* tetragonal Au₉Ag₂Ge (P4/mmm, tetragonal): r²SCAN unit cell volume (12 atoms) 210.8 Å³, volume per atom 17.57 Å³